Q: What does WC give for intermetallic WRu₃ (Pmm2)?
A: The DOS within ~0.2 eV of E_F is 0.864 states/eV per atom and the mean carrier speed at the Fermi energy is 4.467 10⁵ m/s.

Q: What does r2SCAN meta-GGA give for molybdenum mononitride (Pm-3m)?
A: The ρ_calc is 7.956 g/cc, the mean NN distance is 2.049 angstrom, the lattice parameter a is 4.099 angstrom and the min. NN distance for Mo is 2.049 angstrom.
When MoN (hexagonal) is measured, the density is 9.18 g/cm³ (theoretical (full) density).

Task: estimate the MACE-MPA-0 (machine-learned potential) result for intermetallic Pt₄Cu₅Al₃ (P3m1).
Answer: volume 13.8 Å3/atom

Task: estimate the r2SCAN+DMFT at 600 K with a fixed double counting result for Fe2TiGa (Fm-3m).
Answer: percentage of magnetic-ion-derived states at the poorer edge of the DMFT gap E_g, reported as 0 if E_g is zero or set by a wide band 0.00 % and DMFT lasting moment m averaged over the Fe sites 0.45 μ_B